Computed values

O6Pb2TiZr in P4mm by crystal optics for second-harmonic generation (r2SCAN's bands, shifted to HSE06's gap) -> shortest phase-matched harmonic 609 nm, birefringence at 1064 nm 0.065